Simulation summary

Within hybrid DFT (HSE06), BaGa₂O₆Ti (C2/c) is found to have a calculated smallest direct gap of 4.90 eV and a calculated energy gap including spin-orbit interaction of 4.78 eV.
C substituting for O (C(O)) in Na₂O₇P₂Pd (C2/c) (at (0.11, 0.22, 0.01), Wyckoff 8f) was studied in r²SCAN with HSE06 band edges, where its (0/+) thermodynamic transition level above the valence band edge equals 1.35 eV, its donor ionization energy (0/+) equals 2.35 eV, its acceptor ionization energy (-/0) equals 2.90 eV and its (-/0) thermodynamic transition level below the conduction band edge equals 0.80 eV.
Within r²SCAN+rVV10, AsFrSr (P4/nmm) is found to have a ratio of bulk to shear moduli (K/G) of 2.28, a longitudinal wave velocity of 2.49 km s⁻¹, a sound velocity vT (shear mode) of 1.31 km s⁻¹, an average sound velocity of 1.46 km s⁻¹, a θD of 126 K and a κph,min of 0.24 W/mK.
Within DFT (r2SCAN), Ra2PdO3 (Immm) is found to have an electron band mass of 0.42 mₑ.
Within r²SCAN+rVV10 shifted to the HSE06 gap, F₅HgSc (Immm) is found to have a zero-frequency electronic refractive index of 1.54, an electronic dielectric constant of 2.37, a n(589 nm) of 1.55, a double refraction at long wavelengths of 0.045, a birefringence at 589 nm of 0.048 and an Abbe value of 54.
Within r²SCAN+rVV10, Cu(001) on YF3(010) (β-YF3 structure) is found to have an interfacial spacing d of 2.33 angstrom.
BaInSn (P63/mmc) was studied in DFT (r2SCAN), where its ⟨q_Bader⟩(Ba) equals 1.23 e, its ⟨q_Bader⟩(In) equals -0.31 e and its ⟨q_Bader⟩(Sn) equals -0.92 e.
Within r²SCAN+U, CoFeO₁₂V₄ (P1) is found to have an E_hull of 12 meV per atom and a crystal density of 3.49 g cm⁻³.
Sr substituting for Na (Sr(Na)) in tetragonal BH₄Na (P4₂/nmc) was studied in r²SCAN with HSE06 band edges, where its zero-phonon transition energy for hole capture by the q = 0 defect equals 6.46 eV, its Franck–Condon relaxation energy on hole trapping by the 0 charge state equals 0.56 eV, its average phonon energy for hole capture in charge state 0 equals 106 meV, its S (Huang–Rhys, lower bound) for h⁺ capture at q = 0 equals 5.3, its classical barrier for nonradiative hole capture in charge state 0 equals 15.48 eV and its emission peak energy for radiative hole capture in charge state 0 equals 5.90 eV.
C₆H₄Cl₂ (P2₁/c) was studied in r²SCAN+rVV10, where its E_hull equals 184 meV per atom, its cohesive energy (E_coh) equals 4.93 eV atom⁻¹ and its crystal density equals 1.67 g cm⁻³.
cubic MgAu(100)/cubic HfB₁₂(100) was studied in r²SCAN+rVV10, where its interfacial work of separation equals 2.34 J m-2, its minimum interfacial distance equals 2.18 angstrom and its contact potential difference V_CPD equals -1.29 eV.
GeHfO₄ (I4₁md) was studied in DFT (r2SCAN), where its crystal density equals 7.94 g cm⁻³, its energy above the convex hull of competing phases equals 136 meV per atom and its cohesive energy (E_coh) equals 6.29 eV atom⁻¹.
Within r²SCAN+rVV10, In3IBr2 (I4/mmm) is found to have an iodine electric field gradient (Vzz) of 0.75 ×10²¹ V/m², a ηQ(I) of 0.00, an unsigned quadrupole coupling constant (QCC) of I of 12.5 MHz, a highest pure quadrupole resonance frequency of iodine of 3.76 MHz, a bromine electric field gradient (Vzz) of -0.094 ×10²¹ V/m² and a ηQ(Br) of 0.00.
Within DFT (r2SCAN), Li substituting for Ti (Li(Ti)) in Ni₄Ti₃ (R-3) (substitution level 1/12) is found to have an a-axis length of 11.13 angstrom, a unit-cell edge length c of 5.008 angstrom, an average distance from the impurity site to the 10 nearest atoms of 2.602 angstrom and a per-atom volume change ΔV/V0 of -1.086 %.
hexagonal La₂O₃ was studied in DFT (r2SCAN), where its formation enthalpy equals -3.68 eV atom⁻¹. Experimentally, it has a formation enthalpy of -1793.7 kJ/mol (A-type hexagonal).
Within r²SCAN+rVV10, InK₃Np₂S₆ (C2/m) is found to have a Nv at room temperature of 7.8e+19 per cm³, a valence-band separation Ev1 − Ev2 within the VBM spin channel of 0.00 eV and a depth of the opposite-spin valence-band top below the VBM of 2.14 eV.
Within r²SCAN+U, MnFe3(PO4)4 (Pc) is found to have a manganese electric field gradient (Vzz) of 3.11 ×10²¹ V/m², a ηQ(Mn) of 0.54, an unsigned quadrupole coupling constant (QCC) of Mn of 24.8 MHz and a highest pure quadrupole resonance frequency of manganese of 7.08 MHz.
Within hybrid DFT (HSE06), Ge substituting for Al (Ge(Al)) in a-Al₂MgO₄ (site-averaged) (remark: this method missed its lab check; a learned potential made the glass; often inside a band) is found to have an E_vert(0→-1) referenced to the valence band maximum of 5.07 eV and a vertical charge transition level below the CBM, charge 0 to -1 of 0.11 eV.
AuInSr₄ (Pnma) was studied in DFT (r2SCAN), where its partial DOS of Sr 4d states at EF per eV and Sr atom equals 0.56, its partial DOS of Au 5d states at EF per eV and Au atom equals 0.027, its partial DOS of In 5s states at EF per eV and In atom equals 0.035 and its partial DOS of In 5p states at EF per eV and In atom equals 1.03.
Ta3W2Ni (Cmmm) was studied in DFT (r2SCAN), where its cell volume per atom equals 16.1 A^3/atom.
Within DFT (r2SCAN), CaIrPdSi₂ (I-4m2) is found to have an unsigned quadrupole coupling constant (QCC) of Pd of 28.9 MHz, a highest pure quadrupole resonance frequency of palladium of 8.66 MHz and a ηQ(Si) of 0.43.
Within PET-MAD-S 1.6+D3(BJ) (machine-learned potential), CaSe (R-3m) is found to have a cell volume per atom of 37.2 A^3/atom.
NaIn3P2Te2 (P-4m2) was studied in hybrid DFT (HSE06), where its calculated electronic band gap equals 1.14 eV.
Ba₂S₂Se₂Ta(100) (I4/mmm) (film 9.5 angstroms in thickness) was studied in DFT-PBEsol, where its surface energy per unit area equals 0.54 J m-2.